According to rVV10, FeTiI6 (space group R3, rhombohedral) has a volume of the conventional unit cell (hexagonal axes) of 833.7 Å³ and a number of atoms in the cell of 24.